formula, symmetry, functional, result
InGa2AlAsSb3, Cm, DFT (PBEsol), cell volume V (16 atoms) 456.2 Å³
intermetallic Y2RhPt3Ga4, P-4m2, DFT (r2SCAN), cell volume V (10 atoms) 181.6 Å³
Hf3Cr2N5 (hafnium chromium nitride), I4/mmm, DFT (PBEsol), cell volume V (20 atoms) 211.0 Å³
Y4O (yttrium oxide), Pm-3m, hybrid DFT (HSE06), cell volume V 122.6 Å³; number of atoms in the cell 5
intermetallic Zr3Pt3ZnAl2, Amm2, PET-OMat-S (machine-learned potential), cell volume V (Z = 2) 321.2 Å³; volume per atom 17.85 Å³
PdIn, Pm-3m, MACE-MPA-0 (machine-learned potential), cell volume V (Z = 1) 35.67 Å³
TlMnNiF6 (thallium manganese nickel fluoride), Imma, PBE+U, cell volume V 565.9 Å³; number of atoms in the cell 36
intermetallic La6CoIn2, P-62m, DFT (r2SCAN), cell volume V (9 atoms) 276.8 Å³; volume per atom 30.75 Å³
trigonal GeSb4Te7, -, DFT-LDA, cell volume V (Z = 1) 363.3 Å³
K3GaS3, P21/c, PET-OMat-S (machine-learned potential), cell volume V (28 atoms) 815.4 Å³
Ge4Sn, Imm2, GFN1-xTB (tight binding), cell volume V 514.5 Å³; number of formula units Z 4
beta-La, -, DFT (PBE), cell volume V 147.1 Å³; number of atoms in the cell 4